Simulation summary

r2SCAN+rVV10 with HSE06 band edges predicts that TiO2 (101) (anatase type) covered by CuZn (110) has an electron barrier height of 0.15 eV.